Calculated properties

r2SCAN predicts that monoclinic Ti₅TaN₆ [C2/m] has a free-carrier plasma energy without interband screening of 7.89 eV, a smallest principal Drude plasma energy ħω_p of 7.73 eV, a lowest plasmon energy of 16.30 eV, a plasmonic quality factor −ε1/ε2 at 633 nm of 4.5, a total solar absorptance of an opaque surface of 18 % and a T_lum (film thickness 10 nm) of 63 %.

r2SCAN predicts that cubic sodium trichloride (NaCl₃) [Pm3̄n] has a free-carrier plasma energy without interband screening of 4.63 eV, a lowest plasmon energy of 3.36 eV, a photon-energy span of the clear window above the plasmon of 4.53 eV, a plasmonic quality factor −ε1/ε2 at 633 nm of 3.5, a total solar absorptance of an opaque surface of 21 % and a T_lum (film thickness 10 nm) of 85 %.

r2SCAN gives orthorhombic ordered Mg₀.₄Zn₀.₆ [Fdd2] a free-carrier plasma energy without interband screening of 6.26 eV, a smallest principal Drude plasma energy ħω_p of 5.76 eV, a lowest plasmon energy of 11.75 eV, a plasmonic quality factor −ε1/ε2 at 633 nm of 1.9, a total solar absorptance of an opaque surface of 15 % and a T_lum (film thickness 10 nm) of 18 %.

r2SCAN predicts that SrNiAuP [P4/nmm] has a free-carrier plasma energy without interband screening of 4.59 eV, a smallest principal Drude plasma energy ħω_p of 1.61 eV, a lowest plasmon energy of 12.33 eV, a plasmonic quality factor −ε1/ε2 at 633 nm of 0.53, a total solar absorptance of an opaque surface of 42 % and a T_lum (film thickness 10 nm) of 46 %.

r2SCAN+rVV10 gives PtRhTe2 [R3m] a free-carrier plasma energy without interband screening of 6.00 eV, a smallest principal Drude plasma energy ħω_p of 4.36 eV, a lowest plasmon energy of 18.26 eV, a plasmonic quality factor −ε1/ε2 at 633 nm of 0.31, a total solar absorptance of an opaque surface of 34 % and a T_lum (film thickness 10 nm) of 25 %.

r2SCAN gives hexagonal Hf₆AlP₂ [P6̄2m] a free-carrier plasma energy without interband screening of 2.44 eV, a smallest principal Drude plasma energy ħω_p of 1.82 eV, a lowest plasmon energy of 18.63 eV, a plasmonic quality factor −ε1/ε2 at 633 nm of 0.10, a total solar absorptance of an opaque surface of 44 % and a T_lum (film thickness 10 nm) of 19 %.

r2SCAN gives tetragonal BaZn₂GaAl [I4̄m2] a free-carrier plasma energy without interband screening of 5.52 eV, a smallest principal Drude plasma energy ħω_p of 4.35 eV, a lowest plasmon energy of 11.21 eV, a plasmonic quality factor −ε1/ε2 at 633 nm of 0.29, a total solar absorptance of an opaque surface of 38 % and a T_lum (film thickness 10 nm) of 25 %.

r2SCAN predicts that orthorhombic plutonium monosilicide (PuSi) [Pnma] has a free-carrier plasma energy without interband screening of 1.88 eV, a smallest principal Drude plasma energy ħω_p of 1.77 eV, a lowest plasmon energy of 14.29 eV, a total solar absorptance of an opaque surface of 54 %, a T_lum (film thickness 10 nm) of 30 % and a bandwidth of hyperbolic dispersion of 0.00 eV.

r2SCAN gives hexagonal Ti₆PdSb₂ [P6̄2m] a free-carrier plasma energy without interband screening of 2.92 eV, a smallest principal Drude plasma energy ħω_p of 1.46 eV, a lowest plasmon energy of 16.83 eV, a plasmonic quality factor −ε1/ε2 at 633 nm of 0.07, a total solar absorptance of an opaque surface of 42 % and a T_lum (film thickness 10 nm) of 24 %.

r2SCAN predicts that La2Ga3 [Cmcm] has a free-carrier plasma energy without interband screening of 2.29 eV, a smallest principal Drude plasma energy ħω_p of 1.76 eV, a lowest plasmon energy of 12.72 eV, a total solar absorptance of an opaque surface of 49 %, a T_lum (film thickness 10 nm) of 24 % and a bandwidth of hyperbolic dispersion of 0.00 eV.

r2SCAN predicts that LaGaAl2 [Amm2] has a free-carrier plasma energy without interband screening of 3.53 eV, a smallest principal Drude plasma energy ħω_p of 2.60 eV, a lowest plasmon energy of 13.38 eV, a plasmonic quality factor −ε1/ε2 at 633 nm of 0.27, a total solar absorptance of an opaque surface of 38 % and a T_lum (film thickness 10 nm) of 18 %.

r2SCAN gives Ni4As [I4/m] a free-carrier plasma energy without interband screening of 4.78 eV, a smallest principal Drude plasma energy ħω_p of 4.68 eV, a lowest plasmon energy of 18.60 eV, a plasmonic quality factor −ε1/ε2 at 633 nm of 0.40, a total solar absorptance of an opaque surface of 37 % and a T_lum (film thickness 10 nm) of 30 %.

r2SCAN predicts that monoclinic CaCuSi₂ [P2₁/m] has a free-carrier plasma energy without interband screening of 3.66 eV, a smallest principal Drude plasma energy ħω_p of 1.73 eV, a lowest plasmon energy of 14.96 eV, a total solar absorptance of an opaque surface of 50 %, a T_lum (film thickness 10 nm) of 27 % and a bandwidth of hyperbolic dispersion of 0.28 eV.

r2SCAN gives hexagonal Zr₉Mo₄Si [P6₃/mmc] a free-carrier plasma energy without interband screening of 1.86 eV, a smallest principal Drude plasma energy ħω_p of 1.45 eV, a lowest plasmon energy of 17.55 eV, a plasmonic quality factor −ε1/ε2 at 633 nm of 0.01, a total solar absorptance of an opaque surface of 39 % and a T_lum (film thickness 10 nm) of 16 %.

r2SCAN predicts that tetragonal La₂RhZn₄Ga₃ [P4̄m2] has a free-carrier plasma energy without interband screening of 4.03 eV, a smallest principal Drude plasma energy ħω_p of 3.56 eV, a lowest plasmon energy of 13.17 eV, a plasmonic quality factor −ε1/ε2 at 633 nm of 0.31, a total solar absorptance of an opaque surface of 39 % and a T_lum (film thickness 10 nm) of 24 %.

r2SCAN gives Nb2AuIn [I4/mmm] a free-carrier plasma energy without interband screening of 5.04 eV, a smallest principal Drude plasma energy ħω_p of 3.97 eV, a lowest plasmon energy of 13.96 eV, a total solar absorptance of an opaque surface of 42 %, a T_lum (film thickness 10 nm) of 19 % and a bandwidth of hyperbolic dispersion of 0.00 eV.

r2SCAN gives monoclinic Sc₄SbPTe₂ [P2/m] a free-carrier plasma energy without interband screening of 3.22 eV, a smallest principal Drude plasma energy ħω_p of 2.62 eV, a lowest plasmon energy of 16.58 eV, a total solar absorptance of an opaque surface of 61 %, a T_lum (film thickness 10 nm) of 44 % and a bandwidth of hyperbolic dispersion of 0.11 eV.

r2SCAN gives tetragonal NbW₄Si₁₀ [I4/mmm] a free-carrier plasma energy without interband screening of 3.07 eV, a smallest principal Drude plasma energy ħω_p of 2.30 eV, a total solar absorptance of an opaque surface of 55 %, a T_lum (film thickness 10 nm) of 23 %, a bandwidth of hyperbolic dispersion of 0.00 eV and a mean imaginary part of the interband dielectric function from 800 to 2500 nm of 8.9.

r2SCAN gives rhombohedral SrCu₃S₃ [R3̄] a free-carrier plasma energy without interband screening of 2.27 eV, a smallest principal Drude plasma energy ħω_p of 1.27 eV, a lowest plasmon energy of 1.47 eV, a photon-energy span of the clear window above the plasmon of 0.46 eV, a total solar absorptance of an opaque surface of 69 % and a T_lum (film thickness 10 nm) of 87 %.

r2SCAN gives Pt2ZrIn [P63/mmc] a free-carrier plasma energy without interband screening of 4.43 eV, a smallest principal Drude plasma energy ħω_p of 3.68 eV, a lowest plasmon energy of 12.73 eV, a total solar absorptance of an opaque surface of 51 %, a T_lum (film thickness 10 nm) of 28 % and a bandwidth of hyperbolic dispersion of 0.00 eV.

r2SCAN predicts that tetragonal Sc₅IrCu₄ [P4/mmm] has a free-carrier plasma energy without interband screening of 4.72 eV, a smallest principal Drude plasma energy ħω_p of 4.30 eV, a lowest plasmon energy of 13.03 eV, a plasmonic quality factor −ε1/ε2 at 633 nm of 0.37, a total solar absorptance of an opaque surface of 42 % and a T_lum (film thickness 10 nm) of 49 %.

r2SCAN predicts that hexagonal WCo₃ [P6̄m2] has a free-carrier plasma energy without interband screening of 4.88 eV, a smallest principal Drude plasma energy ħω_p of 1.87 eV, a lowest plasmon energy of 15.08 eV, a plasmonic quality factor −ε1/ε2 at 633 nm of 0.39, a total solar absorptance of an opaque surface of 31 % and a T_lum (film thickness 10 nm) of 12 %.

r2SCAN predicts that hexagonal ZrCoP [P6₃/mmc] has a free-carrier plasma energy without interband screening of 4.26 eV, a smallest principal Drude plasma energy ħω_p of 3.64 eV, a lowest plasmon energy of 19.74 eV, a total solar absorptance of an opaque surface of 49 %, a T_lum (film thickness 10 nm) of 36 % and a bandwidth of hyperbolic dispersion of 0.00 eV.

r2SCAN predicts that orthorhombic HfPd₂Zn [Pmmn] has a free-carrier plasma energy without interband screening of 4.47 eV, a smallest principal Drude plasma energy ħω_p of 4.17 eV, a lowest plasmon energy of 11.72 eV, a total solar absorptance of an opaque surface of 45 %, a T_lum (film thickness 10 nm) of 25 % and a bandwidth of hyperbolic dispersion of 0.00 eV.

r2SCAN predicts that tetragonal LaYRu₂Si₂ [P4mm] has a free-carrier plasma energy without interband screening of 2.82 eV, a smallest principal Drude plasma energy ħω_p of 2.61 eV, a lowest plasmon energy of 8.37 eV, a total solar absorptance of an opaque surface of 51 %, a T_lum (film thickness 10 nm) of 28 % and a bandwidth of hyperbolic dispersion of 0.00 eV.

r2SCAN gives cubic ZrAgAuZn [F4̄3m] a free-carrier plasma energy without interband screening of 4.26 eV, a lowest plasmon energy of 12.90 eV, an onset of interband transitions of 0.40 eV, a plasmonic quality factor −ε1/ε2 at 633 nm of 0.04, a total solar absorptance of an opaque surface of 47 % and a T_lum (film thickness 10 nm) of 33 %.

r2SCAN gives tetragonal GdNiSb₂ [P4/nmm] a free-carrier plasma energy without interband screening of 3.75 eV, a smallest principal Drude plasma energy ħω_p of 2.05 eV, a lowest plasmon energy of 16.07 eV, a plasmonic quality factor −ε1/ε2 at 633 nm of 0.20, a total solar absorptance of an opaque surface of 41 % and a T_lum (film thickness 10 nm) of 36 %.

r2SCAN predicts that orthorhombic HfTa₂Ru [Immm] has a free-carrier plasma energy without interband screening of 5.38 eV, a smallest principal Drude plasma energy ħω_p of 3.97 eV, a lowest plasmon energy of 21.29 eV, a total solar absorptance of an opaque surface of 41 %, a T_lum (film thickness 10 nm) of 15 % and a bandwidth of hyperbolic dispersion of 0.00 eV.

r2SCAN predicts that DyNiSn [Pnma] has a free-carrier plasma energy without interband screening of 3.51 eV, a smallest principal Drude plasma energy ħω_p of 3.11 eV, a lowest plasmon energy of 14.67 eV, a total solar absorptance of an opaque surface of 50 %, a T_lum (film thickness 10 nm) of 33 % and a bandwidth of hyperbolic dispersion of 0.00 eV.